First-principles data

Task: estimate the rev-vdW-DF2 result for WMoSe2Te2 [P3m1].
Answer: unit cell volume 137.5 Å³ and number of formula units Z 1

Task: estimate the r2SCAN meta-GGA result for MgGa$_{2}$SiN$_{4}$ [I$\bar{4}$2m].
Answer: unit cell volume (16 atoms) 175.5 Å³

Q: What does r2SCAN+rVV10 give for Tb5Ag2Sb [Fmmm]?
A: The unit cell volume (Z = 8) is 1686 Å³ and the volume per atom is 26.35 Å³.

Task: estimate the r2SCAN meta-GGA result for KBaCd$_{3}$As$_{3}$ [P4/nmm].
Answer: unit cell volume 430.4 Å³ and number of formula units Z 2

Task: estimate the GGA-PBE result for FeCoMn2 [F-43m].
Answer: unit cell volume 182.6 Å³, number of formula units Z 4 and volume per atom 11.41 Å³

Task: estimate the SevenNet-l3i5 (machine-learned potential) result for InLiO [P4/mmm].
Answer: unit cell volume (Z = 1) 40.37 Å³

Q: What does rVV10 give for Hf$_{2}$Ti$_{2}$Se$_{7}$Te [Pm]?
A: The unit cell volume (12 atoms) is 299.0 Å³.

Task: estimate the SevenNet-l3i5 (machine-learned potential) result for NbRuCuAl [F$\bar{4}$3m].
Answer: unit cell volume (Z = 4) 231.4 Å³

Q: What does PET-OMat-S (machine-learned potential) give for Ag$_{3}$Cu$_{3}$In$_{2}$ [Pmm2] (remark: doubtful: it relaxed to a cell whose proportions differ from the given one's by over 8%)?
A: The unit cell volume is 143.9 Å³ and the number of atoms in the cell is 8.

Q: What does MS2 give for L12 trinickel silicide?
A: The unit cell volume (4 atoms) is 41.36 Å³.

Q: What does r2SCAN meta-GGA give for gallium(II) oxide [R$\bar{3}$]?
A: The unit cell volume (hexagonal axes) is 556.6 Å³ and the number of atoms in the cell is 36.

Task: estimate the GGA-PBE result for CsTe$_{2}$O$_{6}$ [R$\bar{3}$m].
Answer: unit cell volume (hexagonal axes) 885.5 Å³ and number of formula units Z 6

Q: What does GGA-PBEsol give for PbZn$_{3}$Se$_{2}$Te$_{2}$ [Cm]?
A: The unit cell volume (16 atoms) is 441.8 Å³.

Task: estimate the r2SCAN+U result for Sr$_{3}$V$_{2}$Re$_{2}$O$_{12}$ [P4/mmm].
Answer: unit cell volume (19 atoms) 229.3 Å³

Task: estimate the GGA-PBEsol result for PbCdS$_{2}$ [P3m1].
Answer: unit cell volume 115.7 Å³ and number of formula units Z 1

Q: What does r2SCAN meta-GGA give for YMgHg$_{2}$ [Fm$\bar{3}$m]?
A: The unit cell volume (16 atoms) is 362.4 Å³ and the volume per atom is 22.65 Å³.